We ran r2SCAN meta-GGA on TaPtAl (Cmcm) and found that its cell volume V (Z = 8) is 372.7 Å³ and its volume per atom is 15.53 Å³.

When monoclinic LiH3NBr (P21) is calculated with rev-vdW-DF2, the cell volume V (Z = 2) is 159.2 Å³ and the volume per atom is 13.27 Å³.

We ran r2SCAN meta-GGA on triclinic CuNi3O6 (P-1) and found that its cell volume V is 102.0 Å³ and its number of atoms in the cell is 10.

When TiCu4In (F-43m) is calculated with DFT (PBE), the cell volume V is 342.7 Å³ and the number of atoms in the cell is 24.

When orthorhombic ScMgB4 (Immm) is calculated with r2SCAN meta-GGA, the cell volume V (12 atoms) is 118.0 Å³.

We ran HISS+SOC on orthorhombic LiGe2As3 (Imm2) and found that its cell volume V (12 atoms) is 270.5 Å³ and its volume per atom is 22.54 Å³.

We ran PBE+D3(BJ) on Hf2TiSnS8 (Pm) and found that its cell volume V is 253.7 Å³ and its number of formula units Z is 1.

We ran DFT (PBEsol) on CsOsF6 (R-3m) and found that its cell volume V (hexagonal axes) is 450.1 Å³ and its number of formula units Z is 3.

When monoclinic MgHg3S2SeTe (Cm) is calculated with DFT (PBEsol), the cell volume V is 441.4 Å³ and the number of formula units Z is 2.

We ran HSE06 hybrid DFT on tetragonal ordered Si0.75Ge0.25O2 (P-4) and found that its cell volume V is 187.0 Å³ and its number of atoms in the cell is 12.

We ran HSE06 hybrid DFT on orthorhombic SrYF5 (Immm) and found that its cell volume V (14 atoms) is 278.6 Å³.

We ran r2SCAN+U on rhombohedral CaNiSc4O8 (R3m) and found that its cell volume V (hexagonal axes, Z = 3) is 526.3 Å³ and its volume per atom is 12.53 Å³.

We ran DFT (PBEsol) on hexagonal CoSe (P63/mmc) and found that its cell volume V is 55.65 Å³, its number of atoms in the cell is 4 and its volume per atom is 13.91 Å³.

When CsIrTe2 (P63/mmc) is calculated with DFT (PBEsol), the cell volume V (8 atoms) is 238.3 Å³.

When LaNiRhSb2 (P4/nmm) is calculated with r2SCAN meta-GGA, the cell volume V is 209.0 Å³ and the number of formula units Z is 2.

When tetragonal Ti3Ni (P4/mmm) is calculated with r2SCAN meta-GGA, the cell volume V is 60.42 Å³ and the number of formula units Z is 1.

We ran GFN1-xTB (tight binding) on gamma-CuBr (F-43m) and found that its cell volume V (8 atoms) is 196.0 Å³.

We ran TM on rhombohedral ordered In0.8Al0.2Sb (R3m) and found that its cell volume V (hexagonal axes) is 998.5 Å³ and its number of atoms in the cell is 30.

We ran r2SCAN meta-GGA on tetragonal La2RuIr3Si4 (P-4m2) and found that its cell volume V is 176.8 Å³ and its number of formula units Z is 1.

We ran GAM on PtGeS (P213) and found that its cell volume V (Z = 4) is 219.0 Å³.

When Cs2NiO2 (I4/mmm) is calculated with PET-OMat-S (machine-learned potential), the cell volume V (Z = 2) is 272.4 Å³ and the volume per atom is 27.24 Å³.

We ran PET-OMat-S (machine-learned potential) on rhombohedral PbCdSeTe (R3m) and found that its cell volume V (hexagonal axes) is 351.7 Å³, its number of atoms in the cell is 12 and its volume per atom is 29.31 Å³.

When bcc K is calculated with revPBE+D3, the cell volume V (2 atoms) is 141.7 Å³.

We ran PET-MAD-S 1.6 (machine-learned potential) on cubic Mo (Im-3m) and found that its cell volume V is 31.64 Å³ and its number of atoms in the cell is 2.

We ran r2SCAN meta-GGA on tetragonal Sc2FeAl4Si2 (I4/mmm) and found that its cell volume V is 297.8 Å³, its number of formula units Z is 2 and its volume per atom is 16.54 Å³.

When BaNCTeCl (P21/m) is calculated with DFT (PBE), the cell volume V (Z = 2) is 284.6 Å³.

When Ca2NiGe2 (C2/m) is calculated with r2SCAN meta-GGA, the cell volume V (Z = 4) is 412.2 Å³.

When monoclinic NbS (Cm) is calculated with DFT (PBEsol), the cell volume V is 129.0 Å³ and the number of formula units Z is 4.

When orthorhombic KLaTc2O6 (Cmcm) is calculated with r2SCAN meta-GGA, the cell volume V is 496.0 Å³ and the number of atoms in the cell is 40.

We ran r2SCAN meta-GGA on monoclinic NiCoS4 (P21/c) and found that its cell volume V (12 atoms) is 176.4 Å³.

When monoclinic Sc8C2N3 (C2/m) is calculated with r2SCAN meta-GGA, the cell volume V is 392.1 Å³ and the number of formula units Z is 2.

We ran r2SCAN meta-GGA on CaPd2SbH (Cmcm) and found that its cell volume V (20 atoms) is 349.8 Å³.